Computed values

compound & symmetry & case & functional & remark & result \\
\hline
Pd₇Ru & Fm3̄m & - & r²SCAN & - & largest spin moment within a sphere 2.19 μB \\
AgLaSrSe₃ & Pnma & - & r2SCAN+rVV10 shifted to the HSE06 gap & - & theoretical onset above band gap 0.38 eV; onset of direct absorption at 10 per μm 3.34 eV; direct absorption at 589 nm 0.00 per μm; efficiency of an ideal solar cell 0.5 μm thick by direct absorption 8.0 % \\
Nd5Si3C & P63/mcm & - & r²SCAN & - & plasma frequency 1.65 eV; rms Fermi velocity 1.64 ×10⁵ m/s; resistivity times mean free path 33.3 ×10⁻¹⁶ Ω m²; lowest plasma frequency 0.99 eV; highest plasma frequency 2.48 eV; resistivity times mean free path along best axis 15.2 ×10⁻¹⁶ Ω m² \\
C7H7Ag2BrO8S & P-1 & - & r2SCAN+rVV10 & - & energy above hull 210 meV/atom; cohesive energy 4.62 eV/atom; density 3.13 g/cm³ \\
PdSi3P4 & I-42m & - & HSE & - & electronic permittivity 14.0; refractive index 3.74; birefringence 0.164; reflectance below the gap 0.335; electronic polarisability 28.3 Å³ per formula unit \\
Ag₅Ti₃Sr & Pmma & - & r²SCAN & - & density 7.09 g/cm³; energy above competing phases 28 meV/atom; cohesive energy 3.46 eV/atom; states at Fermi level 0.37 per eV per atom \\
V₂YLaO₈ & I4̄m2 & - & GGA-PBEsol & - & mean electron effective mass 1.15 m_e \\
Ta₂BaO₆ & P3̄1m & - & HSE & - & volume 16 Å³/atom \\
WBaTeO₅F₂ & P2₁/c & Te vacancy defect & r2SCAN with HSE06 band edges & further charges may be stable & transition level above valence band (+2/0) 1.10 eV; transition level below conduction band (+2/0) 3.43 eV; transition level above valence band (0/-2) 1.59 eV; transition level below conduction band (0/-2) 2.94 eV; transition level above valence band (-2/-3) 2.74 eV; transition level below conduction band (-2/-3) 1.80 eV \\
Zr₅CaBa₄O₁₅ & P4/mmm & - & r²SCAN & - & bulk modulus 164 GPa \\
Zn0.75Mg0.25V2O4 & I41/a & random alloy & r2SCAN+U & - & mean sizes of spin moments in atomic spheres (V) 1.50 μB \\
Au₄PdIr₃La₈ & R3̄m & - & r²SCAN & - & plasma frequency 3.33 eV; rms Fermi velocity 4.61 ×10⁵ m/s; resistivity times mean free path 22.7 ×10⁻¹⁶ Ω m²; lowest plasma frequency 3.17 eV; highest plasma frequency 3.62 eV; resistivity times mean free path along best axis 19.8 ×10⁻¹⁶ Ω m² \\
Heusler InPd₂Sc & - & - & r²SCAN & - & ratio of the second-greatest to the greatest of the three principal plasma energies 1; share of sunlight that a flat surface absorbs 39 %; transmittance of daylight through a film 10 nm thick 53 %; plasmonic quality −ε1/ε2 at 800 nm 1.666; reflectance at 800 nm 79 %; contrast of the reflectance between polarisations at 800 nm 0 points \\
Ga₃ZnLa₃Ge₂ & P6̄2m & - & r²SCAN & - & colour CIELAB (L*) 83; colour CIELAB (a*) -4; colour CIELAB (b*) 2; colour CIELAB (C*) 5 \\
GaRa₂GeN & P2₁/m & - & r2SCAN+rVV10 & - & electron density of states mass 0.99 m_e; effective density of conduction states at 300 K 2.5e+19 per cm³; distance to the next conduction band 0.00 eV; hole mass 0.26 m_e; hole density of states mass 1.2 m_e; effective density of valence states at 300 K 3.2e+19 per cm³ \\
IrLaO₃ & Pnma & n-type carriers & r2SCAN + spin-orbit coupling & The undoped crystal's own electrons and holes change the coefficient by 10 μV/K or more up to 10¹⁹ per cm³ at 900 K, and the second set's often at heavier doping and lower temperature too. Those values hang on the gap, and on giving electrons and holes the same relaxation time. r2SCAN usually makes a gap too narrow. HSE06 gives these bands a gap of 2.16 eV & Seebeck coefficient at 300 K (doping 1e+18 per cm³) -665 μV/K; Seebeck coefficient at 300 K (doping 1e+19 per cm³) -468 μV/K; Seebeck coefficient at 300 K (doping 1e+20 per cm³) -279 μV/K; Seebeck coefficient at 300 K (doping 1e+21 per cm³) -132 μV/K \\
Sc₂O₂Se & Fddd & - & r²SCAN & - & electron mass (along c) 0.70 m_e; electron mass (along b) 1.6 m_e; electron mass (along a) 1.6 m_e \\
La3Au8Ga3 & C2/m & - & r²SCAN & - & plasma frequency 3.42 eV; rms Fermi velocity 4.58 ×10⁵ m/s; resistivity times mean free path 20.8 ×10⁻¹⁶ Ω m²; lowest plasma frequency 2.69 eV; highest plasma frequency 4.17 eV; resistivity times mean free path along best axis 14.3 ×10⁻¹⁶ Ω m² \\
AlZnMgY & F4̄3m & - & r²SCAN & - & states at the Fermi level per eV per atom of its element (Y 4d) 0.43; states at the Fermi level per eV per atom of its element (Zn 3d) 0.005; states at the Fermi level per eV per atom of its element (Al 3p) 0.18 \\
In₂Sb₂TeS₃Se₂ & Pm & - & SCAN+rVV10 & - & formation energy -0.3 eV/atom \\
CsCaMnBr5 & C2/c & - & HSE & - & sizes of the largest moments within atomic spheres (Mn) 4.45 μB \\
Al₃Ga₂Ag₆ & R3̄m & - & r²SCAN & - & shear modulus 22.3 GPa; Young's modulus 62.0 GPa; Poisson ratio 0.39; density 7.85 g/cm³; hydrostatic bulk modulus 96.5 GPa; universal anisotropy index 2.0 \\
tetragonal CaMoO₄(001) with a cubic YPt₂(100) overlayer & - & - & r2SCAN+rVV10 & - & shortest distance across 2.19 Å; interface dipole -0.197 eV \\
CaYGaGe & Amm2 & - & r²SCAN & - & colour CIELAB (L*) 70; colour CIELAB (a*) 3; colour CIELAB (b*) -4; colour CIELAB (C*) 5 \\
Al₇Au₂Y₃ & Cmmm & - & r²SCAN & - & colour CIELAB (L*) 77; colour CIELAB (a*) -2; colour CIELAB (b*) 0.00; colour CIELAB (C*) 2 \\
Ta₂ZnO₆ & P4₂/mnm & Al replacing Zn & r2SCAN with HSE06 band edges & - & emission width at 300 K (hole capture at charge 0) 0.65 eV \\
NaTi8O13 & P1 & - & r2SCAN+U & - & volume 12 Å³/atom \\
Hf₄MnS₈ & R3̄m & - & r²SCAN & - & net magnetic moment 0.0 μB/atom \\
Ga₂Mg₃Ca & C2/m & - & r²SCAN & - & unscreened plasma energy of free electrons 3.94 eV; least unscreened plasma energy over polarisations 3.25 eV; lowest plasmon 12.09 eV; plasmonic quality −ε1/ε2 at 633 nm 0.27; sunlight absorbed by an opaque piece 37 %; daylight through a 10 nm film 20 % \\
LiNa₂CsCl₄ & Cmcm & - & r2SCAN+rVV10 & - & mean Bader basin volume (Cs) 36.0 Å³; mean Bader basin volume (Na) 9.5 Å³; mean Bader basin volume (Li) 3.4 Å³; mean Bader basin volume (Cl) 35.8 Å³ \\
aluminum silicon zirconium oxide glass (Si/(Al+Si+Zr) = 0.12, Zr/(Al+Si+Zr) = 0.12) & - & - & r2SCAN+rVV10 & a learned potential made the glass & Cahill-Pohl minimum thermal conductivity at 300 K 1.3 W/(m K); Cahill-Pohl minimum thermal conductivity at high temperature 1.7 W/(m K); longitudinal speed of sound 7.38 km/s; transverse speed of sound 4.02 km/s \\
Cd₂CuCs₃F₉ & C2/m & - & r²SCAN & - & electron density of states mass 7.5 m_e; effective density of conduction states at 300 K 5.2e+20 per cm³; distance to the next conduction band of its spin 1.89 eV; hole mass 3.6 m_e; hole density of states mass 4.9 m_e; effective density of valence states at 300 K 2.7e+20 per cm³ \\